Calculated properties

CeCl2F (C2/c) by r²SCAN+U => ⟨q_Bader⟩(Ce) 2.24 e, ⟨q_Bader⟩(Cl) -0.73 e, ⟨q_Bader⟩(F) -0.77 e
ZrPtIn (F-43m) by r2SCAN meta-GGA => formation energy per atom -0.9 eV/atom
epsilon-TaN (P6̄2m) by SevenNet-0 (machine-learned potential) => formation energy per atom -1.0 eV/atom [lab value: TaN (phase not stated): formation enthalpy -252.3 kJ/mol (298 K)]
GaCdSbS (Pmn2₁), temperature: 600, bands: hse06, carriers: holes, doping: 19 by strained cells' levels (r²SCAN, without spin-orbit coupling) => valence-band deformation potential 3.1 eV
LaGe₂ (Cmmm) by r2SCAN meta-GGA => reflectance dip wavelength 610 nm, reflectance R(λ_dip) 47 %
CsRbAu2Te2Se4 (C2) by PBEsol+D3(BJ) => formation energy per atom -0.4 eV/atom
CuGa3As2Te2 (P-4m2), Cu vacancy, in the growth that favours it most by r²SCAN+rVV10 with HSE06 band edges => E_form at the VBM (q = 0) 0.21 eV, E_form at the VBM (q = -1) 0.24 eV
Cu2P7 (C2/m), Se on P's site, site 8j at 0.12 0.34 0.17 by r²SCAN with HSE06 band edges => zero-phonon line (ZPL) for electron capture at q = +1 0.81 eV, dFC (electron capture, initial charge state +1) 0.58 eV, mean phonon energy ħω for electron capture at q = +1 21 meV, lower bound on the electron–phonon coupling strength (Huang–Rhys S) for electron capture at defect charge +1 27.0, classical barrier for nonradiative electron capture in the +1 charge state 0.02 eV
Sn₂Ca₆NF (Fm3̄m) by r2SCAN meta-GGA => conduction-band Fröhlich electron–phonon coupling constant 0.282, binding energy of the electron polaron 7.4 meV, electron-polaron mass m_pol 0.11 mₑ, hole Fröhlich coupling constant 0.323, polaronic binding energy of a hole 8.5 meV, hole polaron effective mass 0.15 mₑ
Al₃InSe₄ (P6₃mc), at p = 3 GPa by r²SCAN+D3(BJ) => calculated band-gap energy 1.1 eV
Ba₆N₂Te₃ (R3̄c) by r²SCAN+rVV10 shifted to the HSE06 gap => zero-frequency electronic refractive index 2.45, high-frequency dielectric constant ε∞ 6.00, index of refraction n for 589 nm light 2.70, double refraction at long wavelengths 0.003, refractive-index anisotropy at 589 nm 0.001, lowest photon energy with direct absorption coefficient α_dir ≥ 1 μm⁻¹ 2.59 eV
LaSb₅O₁₂ (R3̄m), conduction electrons by HSE06 + SOC => Seebeck coefficient at 900 K and a carrier concentration of 1e+18 cm⁻³ -758 μV K⁻¹, Seebeck coefficient at 900 K and a carrier concentration of 1e+19 cm⁻³ -559 μV K⁻¹, Seebeck coefficient at 900 K and a carrier concentration of 1e+20 cm⁻³ -361 μV K⁻¹, Seebeck coefficient at 900 K and a carrier concentration of 1e+21 cm⁻³ -160 μV K⁻¹